Simulation summary

[PBEsol] W2MoGe3Si3 in I4mm: unit cell volume (Z = 2) = 253.5 Å³